r2SCAN+rVV10, against HSE06's band edges run on CsBiHgSe₃ [#63], H interstitial finished: defect's deepest level, from the nearer band edge = 0.32 eV, defect's donor level, below the conduction-band bottom = 0.32 eV, defect's acceptor level, above the valence-band top = 1.38 eV, formation energy of interstitial H⁺ at the valence-band top = 0.19 eV